Simulation summary

According to r2SCAN+rVV10, SbTe3 [Im-3m] has a volume of the conventional unit cell (8 atoms) of 250.8 Å³ and a volume per atom of 31.35 Å³.

At the vdW-DF-cx level, AgRhW2 [I4/mmm, #139] shows a volume of the conventional unit cell of 120.9 Å³ and a number of formula units Z of 2.

According to PBEsol, SbAlP2 [R3m] has a volume of the conventional unit cell (hexagonal axes, 12 atoms) of 303.3 Å³.

At the LDA level, Ag3NaSe4Sn [P-43m, #215] shows a volume of the conventional unit cell (9 atoms) of 248.1 Å³ and a volume per atom of 27.57 Å³.